DFT results

When rhombohedral GaTi2N [R3m] is calculated with DFT-r2SCAN, the principal component of the electric field gradient at the gallium site is -14.2 ×10²¹ V/m², the η of the EFG at Ga is 0.00, the magnitude of e²qQ/h at the Ga site is 58.7 MHz, the highest nuclear quadrupole resonance frequency of gallium is 29.3 MHz, the principal component of the electric field gradient at the nitrogen site is 0.21 ×10²¹ V/m² and the η of the EFG at N is 0.00.
We ran DFT-r2SCAN on FrCuCoS2 [I-4m2] and found that its principal component of the electric field gradient at the cobalt site is 2.97 ×10²¹ V/m², its η of the EFG at Co is 0.01, its magnitude of e²qQ/h at the Co site is 30.1 MHz, its highest nuclear quadrupole resonance frequency of cobalt is 6.46 MHz, its principal component of the electric field gradient at the sulfur site is -2.21 ×10²¹ V/m² and its η of the EFG at S is 0.91.
We ran DFT-r2SCAN on triclinic Ti4GeSi7 [P-1] and found that its principal component of the electric field gradient at the germanium site is 11.6 ×10²¹ V/m², its η of the EFG at Ge is 0.31, its magnitude of e²qQ/h at the Ge site is 54.9 MHz and its highest nuclear quadrupole resonance frequency of germanium is 9.09 MHz.
We ran DFT-r2SCAN on tetragonal Co2ZrSi2 [I4/mmm] and found that its principal component of the electric field gradient at the zirconium site is -1.02 ×10²¹ V/m², its η of the EFG at Zr is 0.00, its magnitude of e²qQ/h at the Zr site is 4.33 MHz, its highest nuclear quadrupole resonance frequency of zirconium is 1.30 MHz, its principal component of the electric field gradient at the cobalt site is -0.83 ×10²¹ V/m² and its η of the EFG at Co is 0.00.
We ran r2SCAN+rVV10 on hexagonal UHCl2 [P63/mmc] and found that its principal component of the electric field gradient at the hydrogen site is -0.49 ×10²¹ V/m², its η of the EFG at H is 0.02, its magnitude of e²qQ/h at the H site is 0.034 MHz, its highest nuclear quadrupole resonance frequency of hydrogen is 0.026 MHz, its principal component of the electric field gradient at the chlorine site is -0.61 ×10²¹ V/m² and its η of the EFG at Cl is 0.46.
We ran DFT-r2SCAN on tetragonal Zn2AgZr2 [P4/mbm] and found that its principal component of the electric field gradient at the zirconium site is -8.64 ×10²¹ V/m², its η of the EFG at Zr is 0.56, its magnitude of e²qQ/h at the Zr site is 36.8 MHz, its highest nuclear quadrupole resonance frequency of zirconium is 10.5 MHz, its principal component of the electric field gradient at the silver site is 5.12 ×10²¹ V/m² and its η of the EFG at Ag is 0.00.
When tetragonal CaFrP [P4/nmm] is calculated with r2SCAN+rVV10, the principal component of the electric field gradient at the francium site is -5.86 ×10²¹ V/m², the η of the EFG at Fr is 0.00, the principal component of the electric field gradient at the calcium site is 2.63 ×10²¹ V/m², the η of the EFG at Ca is 0.00, the magnitude of e²qQ/h at the Ca site is 2.60 MHz and the highest nuclear quadrupole resonance frequency of calcium is 0.557 MHz.
When orthorhombic bismuth oxyfluoride [Pnma] is calculated with DFT-r2SCAN, the principal component of the electric field gradient at the bismuth site is -49.1 ×10²¹ V/m², the η of the EFG at Bi is 0.79, the magnitude of e²qQ/h at the Bi site is 501 MHz, the highest nuclear quadrupole resonance frequency of bismuth is 79.2 MHz, the principal component of the electric field gradient at the oxygen site is -4.61 ×10²¹ V/m² and the η of the EFG at O is 0.09.